With SevenNet-l3i5 (machine-learned potential), we obtain for Co8W3Mn (P-4m2) a frequency of the lowest Γ-point optical mode (negative values denote imaginary frequencies) of -69.86 cm^-1. Calculations on silver(II) sulphate (P-1) with r2SCAN shifted to the HSE06 gap yield a refractive index in the long-wavelength limit of 2.35, a high-frequency dielectric constant ε_∞ of 5.50, a zero-frequency electronic birefringence Δn(0) of 1.087, a Δn(589 nm) of 4.872 and a direct absorption edge (α = 1 μm⁻¹) of 2.02 eV. Calculations on C10H7Sb3 (P-1) with r2SCAN+D3(BJ) yield a frequency of the lowest Γ-point optical mode (negative values denote imaginary frequencies) of 24.07 cm^-1. Calculations on Cr2NiRu (I4/mmm) with r²SCAN yield an interband contribution to ε_2 at 0.5 eV of 122, an interband contribution to ε_2 at 0.75 eV of 68, an interband contribution to ε_2 at 1 eV of 53, an interband contribution to ε_2 at 1.25 eV of 48, an interband contribution to ε_2 at 1.5 eV of 37 and an interband contribution to ε_2 at 2 eV of 30. With r²SCAN, we obtain for SnAl3Sr2 (R-3m) a strontium 4d density of states at the Fermi energy per eV per strontium atom of 0.38, an aluminum 3p density of states at the Fermi energy per eV per aluminum atom of 0.35, a tin 5s density of states at the Fermi energy per eV per tin atom of 0.020 and a tin 5p density of states at the Fermi energy per eV per tin atom of 0.33. Calculations on TiPaNaO5 (C2/c) with r²SCAN yield a Ti-site V_zz of 2.39 ×10²¹ V/m², an EFG asymmetry parameter η at the Ti site of 0.65, a Ti quadrupolar coupling constant C_Q (absolute value) of 14.3 MHz and a highest NQR transition frequency for Ti of 2.92 MHz. Calculations on NiPdPtCr (P2/m) with r²SCAN (remark: not the ground state) yield a density of 12.29 g/cc, a mean nearest-neighbour (NN) spacing of 2.652 Å, an a of 4.512 Å, a unit cell dimension b of 2.790 Å, a lattice constant c of 4.678 Å and a ∠(a, c) of the conventional cell of 108.9 °. Calculations on Zr2PN (P63/mmc) with r²SCAN yield a real part ε_1 of the complex permittivity for 633 nm light of 0.13 and an imaginary relative permittivity (2nk) at 633 nm of 19. Calculations on Zn17Sc2 (R-3m) with r²SCAN yield an electron occupation of the 3d subshell per scandium atom of 2.4, an occupied Sc 3d band centre relative to E_F of -1.59 eV, an electron occupation of the 3d subshell per zinc atom of 10 and an occupied Zn 3d band centre relative to E_F of -7.88 eV. With r2SCAN+rVV10, we obtain for Zr4InTe8 (R-3m) an avg. Im ε_inter for λ from 800 to 2500 nm of 13. With PBEsol, harmonic, on the crystal relaxed again in that, we obtain for Ba3V2O8 (R-3m) a highest zone-centre mode frequency (LO/TO splitting included) of 922 cm^-1. With r²SCAN, we obtain for Mg4CuO5 (C2/m) a 11 component of the elastic stiffness tensor in Voigt notation of 334 GPa, a 12 component of the elastic stiffness tensor in Voigt notation of 111 GPa, a 13 component of the elastic stiffness tensor in Voigt notation of 58.9 GPa, a 22 component of the elastic stiffness tensor in Voigt notation of 319 GPa, a 23 component of the elastic stiffness tensor in Voigt notation of 104 GPa and a 33 component of the elastic stiffness tensor in Voigt notation of 278 GPa. With r²SCAN, we obtain for TlSCN (Pbcm) a Tl-site V_zz of -2.86 ×10²¹ V/m², an EFG asymmetry parameter η at the Tl site of 0.77, a C-site V_zz of -3.37 ×10²¹ V/m², an EFG asymmetry parameter η at the C site of 0.00, a N-site V_zz of -4.87 ×10²¹ V/m² and an EFG asymmetry parameter η at the N site of 0.06. With r²SCAN, we obtain for AgPt8Sr3 (R3m) a CIE 1976 lightness of 81, a CIELAB red-green coordinate a* of 1, a color parameter b* of 7 and a chroma C* of 7. Calculations on NaCl-type cerium(III) nitride (T = 600 K) with r²SCAN yield a wavenumber below which vibrational modes carry 50% of the heat current of 83 cm^-1 and a wavenumber below which vibrational modes carry 90% of the heat current of 176 cm^-1. With M06-SX, we obtain for MgGa4As4Se (R3m) a calculated bandgap energy of 1.29 eV. With r²SCAN, we obtain for perovskite lanthanum rhodium oxide a net spin moment of 0.00 μB per atom. With r²SCAN, we obtain for Au2F5 (C2/c) an effective mass of electrons of 1.00 m_0. Calculations on the (0 1 0) facet of lanthanum zirconium oxide (C2/m) (top layer La, then 2 O, from the bulk band edges) with r²SCAN yield a surface EA of 0.84 eV. With r²SCAN, we obtain for La2MgAg (P4/mmm) an unscreened plasma energy of the conduction electrons of 3.67 eV, a minimum unscreened plasma energy over polarizations of 3.56 eV, an energy of the lowest plasmon mode of 10.44 eV, a localized surface plasmon resonance quality factor −ε_1/ε_2 at 633 nm of 0.46, an absorptance averaged over the solar spectrum in the opaque limit of 40 % and a luminous transmittance T_lum for a 10 nm thin film of 32 %. Calculations on NpTl2LiCl6 (P21/c) with r2SCAN+U yield an E above hull of 39 meV atom⁻¹ and a density of 5.09 g/cc. With r2SCAN+rVV10, we obtain for a SrNb4O6(001) [P4/mmm]/SiSe2(010) [Ibam] junction (remark: this method failed a lab check: work of separation) an ideal work of separation of 0.602 J/m2. Calculations on Sr2TcH6 (Fm-3m) with r²SCAN yield a magnetization of 0.10 T. Calculations on Cu2In2STe3 (C2) with HISS+SOC yield an atomic volume of 27.7 Å^3/atom.